Formula & Space group & Theory & Result \\
\hline
Ca2InRh3O8 & R3m & r2SCAN & hole effective mass mh* in the (001) plane 3.7 m0; c-axis hole effective mass 7.6 m0 \\
rhombohedral Ag6RuF12 & R-3, rhombohedral & r2SCAN & hole effective mass mh* in the (001) plane 17 m0 \\
C16H21NO2 & P21 & r²SCAN+rVV10 & mh* along b 5.7 m0 \\
LiCuCO3 & Ibca & r2SCAN & mh* along b 1.2 m0; hole eff. mass (a direction) 8.3 m0 \\
Tl3IrF6 & Immm & r2SCAN & hole eff. mass (a direction) 12 m0; c-axis hole effective mass 19 m0; mh* along b 36 m0 \\
monoclinic Cu2MnSnTeSe3 & Cm, monoclinic & r²SCAN+rVV10 & mh* along b 0.61 m0; hole effective mass at 17° from the c* axis 0.71 m0; valence-band hole effective mass at an angle of 17° to a 2.1 m0 \\
monoclinic CaIn2Si2O8 & P21/c, monoclinic & r2SCAN & mh* (5° from a*) 3.7 m0; hole effective mass at 5° from the c axis 6.4 m0; mh* along b 46 m0 \\
orthorhombic Sr2MgSbAs & Cmc21, orthorhombic & r²SCAN+rVV10 & hole eff. mass (a direction) 0.28 m0; c-axis hole effective mass 1.8 m0; mh* along b 1.8 m0 \\
monoclinic Rb2HgCdBr6 & C2/m, monoclinic & r²SCAN+rVV10 & mh* (16° from a*) 0.76 m0; hole mass transverse to that direction 1.1 m0 \\
monoclinic MnVBr4 & P2/m, monoclinic & r²SCAN+U+rVV10 & mh* (15° from a*) 5.1 m0; hole effective mass at 15° from the c axis 6.9 m0; mh* along b 15 m0 \\
Pb(SeH)Br & C2/m & r²SCAN+rVV10 & mh* along b 0.60 m0; hole effective mass at 19° from the c* axis 0.87 m0; valence-band hole effective mass at an angle of 19° to a 2.9 m0 \\
trigonal Li3ScP2 & P-3m1, trigonal & r2SCAN & hole effective mass mh* in the (001) plane 0.91 m0; c-axis hole effective mass 0.14 m0 \\
BaVF7 & P21/m & r2SCAN & mh* along b 5.7 m0; hole effective mass along a direction 10° from [10−1] 12 m0; mh* (24° from a*) 18 m0 \\
C6H16GeI2P2 & P-1 & r²SCAN+rVV10 & hole effective mass at 13° from the c* axis 2.0 m0; hole effective mass along a direction 16° from [110] 8.6 m0; hole effective mass along a direction 12° from [1−10] 22 m0 \\
monoclinic Li2ZnGeO4 & Pc, monoclinic & r2SCAN & hole effective mass at 13° from the c* axis 2.5 m0; valence-band hole effective mass at an angle of 13° to a 4.4 m0; mh* along b 9.9 m0 \\
tetragonal Cs2V5O13 & I4mm, tetragonal & r²SCAN+U & hole effective mass mh* in the (001) plane 40 m0 \\